We ran r2SCAN+U on LaMoO3 (R-3) and found that its unit cell volume (hexagonal axes, Z = 6) is 441.3 Å³ and its volume per atom is 14.71 Å³.

We ran PET-OMAD-S (machine-learned potential) on Pb3S2Se2Zn (Pmm2) and found that its volume of the conventional unit cell (8 atoms) is 200.3 Å³.

We ran r2SCAN+rVV10 on Li4O4Ti (Cmcm) and found that its volume of the conventional unit cell is 351.7 Å³ and its number of atoms in the cell is 36.

We ran N12 on inverse perovskite CInTi3 and found that its unit cell volume is 73.47 Å³, its number of atoms in the cell is 5 and its volume per atom is 14.70 Å³.